MEAM (force field) predicts that Mn2Co5 (C2/m) has a unit-cell volume of 159.4 Å³ and a number of atoms in the cell of 14.
r²SCAN predicts that V₅GeSi₂ (No. 69) has a volume of the conventional unit cell (64 atoms) of 835.8 Å³.
PBE predicts that covellite CuS (P63/mmc) has a volume of the conventional unit cell (12 atoms) of 206.9 Å³ and a volume per atom of 17.24 Å³.
PBEsol predicts that Fe₃Co₃Pb₂C₂ (iron cobalt lead carbide) (No. 115) has a unit cell volume of 112.9 Å³ and a number of formula units Z of 1.
r2SCAN+U predicts that CuTiO₃ (copper titanium oxide) (No. 9) has a unit-cell volume (Z = 4) of 205.4 Å³.
PET-OMat-S (machine-learned potential) gives the Mn-Fe-Pd-Ni compound MnFePdNi (No. 99) a volume of the unit cell of 52.24 Å³ and a number of atoms in the cell of 4.
r²SCAN gives TiY₂O₂N₂ (No. 160) a cell volume V (hexagonal axes) of 277.0 Å³ and a number of formula units Z of 3.
r2SCAN+rVV10 predicts that CrSeCl (No. 59) has a unit cell volume of 128.3 Å³ and a number of formula units Z of 2.
r²SCAN gives Li₂Si (lithium silicide) (No. 62) a volume of the unit cell of 171.4 Å³, a number of atoms in the cell of 12 and a volume per atom of 14.28 Å³.
r²SCAN gives the Ag-Cu-Sn compound Ag₂CuSn (No. 25) a cell volume of 138.8 Å³, a number of atoms in the cell of 8 and a volume per atom of 17.34 Å³.
r²SCAN predicts that skutterudite RhSb₃ has a unit-cell volume of 807.4 Å³ and a number of atoms in the cell of 32.
r²SCAN gives the La-Pd-Ga-Al compound La₂Pd₄GaAl₃ (No. 115) a unit cell volume (10 atoms) of 197.1 Å³ and a volume per atom of 19.71 Å³.
r2SCAN+rVV10 predicts that hexagonal close-packed Pd has a unit cell volume of 29.56 Å³ and a number of atoms in the cell of 2.
SevenNet-l3i5 (machine-learned potential) predicts that Ta₂HfNbC₂ (tantalum hafnium niobium carbide) (No. 2) has a unit-cell volume (Z = 2) of 176.0 Å³.
r²SCAN gives HfNbNi2 (P4/nmm) a conventional cell volume of 1194 Å³, a number of atoms in the cell of 80 and a volume per atom of 14.92 Å³.
HSE06 gives CoPtH₆ (cobalt platinum hydride) (No. 148) a cell volume V (hexagonal axes) of 173.6 Å³ and a number of atoms in the cell of 24.
r²SCAN predicts that the Co-Fe-Ga compound Co₂FeGa (No. 225) has a unit cell volume (16 atoms) of 182.4 Å³.
r2SCAN+U predicts that KCoF₄ (potassium cobalt fluoride) (No. 63) has a cell volume of 354.2 Å³, a number of atoms in the cell of 24 and a volume per atom of 14.76 Å³.
r²SCAN predicts that Fe3RuPt4 (I4/mmm) (remark: not the ground state) has a cell volume V of 225.5 Å³, a number of formula units Z of 2 and a volume per atom of 14.10 Å³.
rev-vdW-DF2 gives Ca3GaN (Pm-3m) a volume of the unit cell (5 atoms) of 113.3 Å³ and a volume per atom of 22.66 Å³.
AM05 predicts that AlLuSi₂O₇ (No. 5) has a volume of the unit cell (22 atoms) of 239.4 Å³.
r²SCAN gives the Y-Pd-Tl compound Y₅Pd₂Tl (No. 63) a conventional cell volume (32 atoms) of 837.8 Å³.
r²SCAN predicts that HgTeS₃ (No. 2) has a unit cell volume of 263.3 Å³, a number of formula units Z of 2 and a volume per atom of 26.33 Å³.
PET-OMat (a learned potential that was trained on PBE), at its own relaxed structure and not DFT's predicts that cubic Laves phase Al₂Ca has a cell volume V (Z = 8) of 515.3 Å³ and a volume per atom of 21.47 Å³.